In3GaN4 [I-42m] was studied in GFN1-xTB (tight binding), where its unit cell volume equals 256.9 Å³, its number of atoms in the cell equals 16 and its volume per atom equals 16.05 Å³.

W2MoSi6 [C2/m] was studied in PET-OMat-S (machine-learned potential), where its unit cell volume equals 245.5 Å³ and its number of formula units Z equals 2.